DFT results

Calculations on holmium oxychloride (HoOCl) (space group P4/nmm, no. 129) with DFT (r2SCAN) yield an isochoric heat capacity (50 K) of 16.8 J/(mol K), an isochoric heat capacity (100 K) of 36.6 J/(mol K), an isochoric heat capacity (200 K) of 55.8 J/(mol K), an isochoric heat capacity (298 K) of 64.2 J/(mol K), an isochoric heat capacity (600 K) of 71.7 J/(mol K) and an isochoric heat capacity (1000 K) of 73.8 J/(mol K). With DFT (r2SCAN), we obtain for Zr2SbP (space group P63/mmc, no. 194) an isochoric heat capacity (50 K) of 22.4 J/(mol K), an isochoric heat capacity (100 K) of 55.6 J/(mol K), an isochoric heat capacity (200 K) of 82.4 J/(mol K), an isochoric heat capacity (298 K) of 91.2 J/(mol K), an isochoric heat capacity (600 K) of 97.6 J/(mol K) and an isochoric heat capacity (1000 K) of 98.8 J/(mol K). Calculations on Gd3BiO7 (space group P-1) with DFT (r2SCAN) yield an isochoric heat capacity (50 K) of 45 J/(mol K), an isochoric heat capacity (100 K) of 107 J/(mol K), an isochoric heat capacity (200 K) of 187 J/(mol K), an isochoric heat capacity (298 K) of 224 J/(mol K), an isochoric heat capacity (600 K) of 260 J/(mol K) and an isochoric heat capacity (1000 K) of 268 J/(mol K). With r2SCAN+rVV10, we obtain for zinc bis(trifluoromethylsulfonyl)imide (ZnC4N2S4O8F12) (space group P21/c, no. 14) an isochoric heat capacity (50 K) of 127 J/(mol K), an isochoric heat capacity (100 K) of 236 J/(mol K), an isochoric heat capacity (200 K) of 381 J/(mol K), an isochoric heat capacity (298 K) of 480 J/(mol K), an isochoric heat capacity (600 K) of 645 J/(mol K) and an isochoric heat capacity (1000 K) of 719 J/(mol K). With r2SCAN+rVV10, we obtain for Bi2WO4(TeO3)2 (space group C2/c, no. 15) an isochoric heat capacity (50 K) of 70 J/(mol K), an isochoric heat capacity (100 K) of 147 J/(mol K), an isochoric heat capacity (200 K) of 243 J/(mol K), an isochoric heat capacity (298 K) of 294 J/(mol K), an isochoric heat capacity (600 K) of 348 J/(mol K) and an isochoric heat capacity (1000 K) of 364 J/(mol K). With r2SCAN+U, we obtain for MnFe2Sb2(PO4)6 (space group R-3) an isochoric heat capacity (50 K) of 84 J/(mol K), an isochoric heat capacity (100 K) of 224 J/(mol K), an isochoric heat capacity (200 K) of 434 J/(mol K), an isochoric heat capacity (298 K) of 564 J/(mol K), an isochoric heat capacity (600 K) of 752 J/(mol K) and an isochoric heat capacity (1000 K) of 822 J/(mol K). Calculations on the zirconium ruthenium palladium antimonide Zr2RuPdSb2 (space group I-42d, no. 122) with DFT (r2SCAN) yield an isochoric heat capacity (50 K) of 39.0 J/(mol K), an isochoric heat capacity (100 K) of 96.6 J/(mol K), an isochoric heat capacity (200 K) of 133.2 J/(mol K), an isochoric heat capacity (298 K) of 141.6 J/(mol K), an isochoric heat capacity (600 K) of 147.6 J/(mol K) and an isochoric heat capacity (1000 K) of 148.8 J/(mol K). Calculations on CuGaTeSe (space group R3m, no. 160) with r2SCAN+rVV10 yield an isochoric heat capacity (50 K) of 38.8 J/(mol K), an isochoric heat capacity (100 K) of 71.6 J/(mol K), an isochoric heat capacity (200 K) of 90.8 J/(mol K), an isochoric heat capacity (298 K) of 95.6 J/(mol K), an isochoric heat capacity (600 K) of 98.8 J/(mol K) and an isochoric heat capacity (1000 K) of 99.2 J/(mol K). Calculations on the zinc manganese selenide Zn4MnSe5 (space group Cm, no. 8) with DFT (r2SCAN) yield an isochoric heat capacity (50 K) of 84 J/(mol K), an isochoric heat capacity (100 K) of 166 J/(mol K), an isochoric heat capacity (200 K) of 222 J/(mol K), an isochoric heat capacity (298 K) of 237 J/(mol K), an isochoric heat capacity (600 K) of 246 J/(mol K) and an isochoric heat capacity (1000 K) of 248 J/(mol K). With r2SCAN+rVV10, we obtain for SrNi(CN)4·5H2O (space group C2/m) an isochoric heat capacity (50 K) of 85 J/(mol K), an isochoric heat capacity (100 K) of 180 J/(mol K), an isochoric heat capacity (200 K) of 302 J/(mol K), an isochoric heat capacity (298 K) of 370 J/(mol K), an isochoric heat capacity (600 K) of 455 J/(mol K) and an isochoric heat capacity (1000 K) of 510 J/(mol K). As measured, Sc2O3 (Mn2O3 type, Ia-3) has a heat capacity of 94.2 J/(mol K) (298 K). With DFT (r2SCAN), we obtain for Sc2O3 (space group R-3c) an isochoric heat capacity (50 K) of 6.0 J/(mol K), an isochoric heat capacity (100 K) of 29.0 J/(mol K), an isochoric heat capacity (200 K) of 73.0 J/(mol K), an isochoric heat capacity (298 K) of 95.0 J/(mol K), an isochoric heat capacity (600 K) of 116.0 J/(mol K) and an isochoric heat capacity (1000 K) of 121.5 J/(mol K). Calculations on intermetallic BaAu (space group Pnma, no. 62) with DFT (r2SCAN) yield an isochoric heat capacity (50 K) of 38.0 J/(mol K), an isochoric heat capacity (100 K) of 46.4 J/(mol K), an isochoric heat capacity (200 K) of 49.0 J/(mol K), an isochoric heat capacity (298 K) of 49.4 J/(mol K), an isochoric heat capacity (600 K) of 49.8 J/(mol K) and an isochoric heat capacity (1000 K) of 49.8 J/(mol K).